{"formula": "SrMgFe(PO4)2", "sg": "P-1", "xc": "r2SCAN+U", "elastic constant C11 [GPa]": 161, "elastic constant C12 [GPa]": 70.7, "elastic constant C13 [GPa]": 59.4, "elastic constant C22 [GPa]": 114, "elastic constant C23 [GPa]": 70.7, "elastic constant C33 [GPa]": 148}
{"formula": "AgAl0.5In0.5Te2", "sg": "#122", "case": "substitutionally disordered alloy", "xc": "r2SCAN+rVV10", "formation energy from the elements [eV per atom]": -0.36}
{"formula": "α-quartz SiO2", "sg": "#154", "case": "nearest-neighbor Hf_Si–F_i pair", "xc": "HSE06", "remark": "the host may rearrange around Hf_Si–F_i(0); Hf_Si–F_i can rearrange into a lower defect", "μ_spin(q = 0) [μ_B]": 1}
{"formula": "Ba(BF4)3(10-10) surface", "sg": "#176", "case": "F (out of 3 F) termination above F and, on the other side, 2 F (out of 3 F) termination above B, 2 F, 2 F, B, 3 F and F", "xc": "r2SCAN", "remark": "The work function lies outside the usual range, so it may be wrong", "avg. surface energy γ_s [J/m2]": 0.11, "average isotropic surface stress (positive = tensile) [N/m]": 0.1}
{"formula": "sodium aluminum fluoride NaAlF4", "sg": "#63", "xc": "HSE06", "calculated smallest valence-to-conduction band separation at the same k-point [eV]": 9.19}
{"formula": "intermetallic TaNb2Fe8Al", "sg": "#156", "xc": "r2SCAN", "absolute value of the spin moment μ_S at the Ta site (SOC included) [μ_B]": 0.37, "absolute value of the spin moment μ_S at the Fe site (SOC included) [μ_B]": 2.41, "total m_s (with SOC) [μB per formula unit]": 15.90}
{"formula": "strontium manganese oxide SrMn6O11", "sg": "#36", "xc": "r2SCAN+U", "vibrational Helmholtz free energy at 50 K [meV/atom]": 69, "vibrational Helmholtz free energy at 100 K [meV/atom]": 68, "vibrational Helmholtz free energy at 200 K [meV/atom]": 60, "vibrational Helmholtz free energy at 298 K [meV/atom]": 46, "vibrational Helmholtz free energy at 600 K [meV/atom]": -33, "vibrational Helmholtz free energy at 1000 K [meV/atom]": -193}
{"formula": "Ca2La3Pt2", "sg": "C2/m", "xc": "r2SCAN", "G [GPa]": 18.6, "Young's modulus [GPa]": 47.4, "Poisson ratio": 0.27, "density [g/cc]": 6.61, "hydrostatic bulk modulus [GPa]": 33.0, "Ranganathan–Ostoja-Starzewski anisotropy index": 0.52}